Simulation summary

formula, space group, method, average electron effective mass [m₀]
C22H26O4, No. 2, r2SCAN+rVV10, 3.00